Computed values

- In2WO3 (space group P-1): HSE calculated band gap 0.0 eV
- PbSnS$_3$ (space group #63): HSE12+SOC calculated band gap 1.9 eV; vs measured: PbSnS3 (orthorhombic, Pnma): band gap 1.05 eV
- CaHfF$_6$ (space group #12): mBEEF calculated band gap 7.8 eV
- Mg$_2$PbSe$_3$ (space group #12): HSE calculated band gap 1.6 eV